Calculated properties

monoclinic Ba2CaLaSe4 (P2/m) by r²SCAN+rVV10 => plasma frequency 3.07 eV, RMS Fermi velocity 6.45 ×10⁵ m/s, electrical resistivity times electron MFP 33.9 ×10⁻¹⁶ Ω m², min. plasma freq. 2.86 eV, largest principal plasma frequency 3.18 eV, resistivity scaling figure of merit ρλ for the best axis 31.7 ×10⁻¹⁶ Ω m²